Computed values

BN (Fmm2), uniaxial strain ε = -1.2% along [100] by rev-vdW-DF2 => longest N–neighbour distance in the first coordination sphere 1.449 Å, average transverse strain 0.223 %